Simulation summary

Hg0.4375Mg0.5625S0.5Se0.5/CdS on InP(001)
functional: HSE06+SOC
conduction band discontinuity ΔEc (positive if higher in CdS): 0.021 eV
valence band discontinuity ΔEv (positive if higher in Hg₀.₄₃₇₅Mg₀.₅₆₂₅S₀.₅Se₀.₅): 0.243 eV
calculated bandgap of Hg₀.₄₃₇₅Mg₀.₅₆₂₅S₀.₅Se₀.₅: 1.828 eV
calculated bandgap of CdS: 2.092 eV

LaTaON₂ [Fmmm]
functional: r²SCAN+SOC
magnitude of the valence-band spin splitting: 0.00 meV
spin-splitting parameter α of the valence band: 0.00 eV Å
conduction-band spin splitting: 0.00 meV
conduction band spin splitting parameter αc: 0.00 eV Å